Calculated properties

1. BiSbSeTe₂ (#160), sheet, layer count 3: PBE+D3(BJ) cleavage energy 0.45 J/m2
2. Ac2O2Se (P-3m1): r²SCAN volume per atom 23.1 Å3/atom
3. zircon-type thorium germanate: r²SCAN high-frequency dielectric constant 3.73, lowest optical phonon frequency 107 cm⁻¹, highest phonon frequency at Γ with the non-analytical term correction 832 cm⁻¹, negative-permittivity bandwidth in the 770–1250 cm⁻¹ range 44 cm⁻¹
4. K₃TlAl₄Te₈ (potassium thallium aluminum telluride) (#9): r²SCAN volume per atom 35.8 Å3/atom
5. calcite-type cadmium carbonate: r²SCAN (remark: doubtful: it includes the strain energy of another functional's geometry) heat of formation -1.52 eV/atom; vs measured: formation enthalpy -749.1 kJ/mol (otavite, 298 K)
6. LaMg2P2 (P-3m1): r²SCAN+rVV10 volume per atom 22.1 Å3/atom
7. Th2S3-type titanium(III) oxide (#62): r²SCAN density 5.31 g/cm³, energy relative to the most stable decomposition products -21 meV/atom, cohesion energy 6.74 eV/atom; vs measured: Ti2O3 (R-3c): density 4.574 g/cm³ (X-ray), cohesive energy 6.641 eV per atom (heats of formation)
8. TiAl₂B₆ (titanium aluminum boride) (#166): PBEsol bulk modulus 214 GPa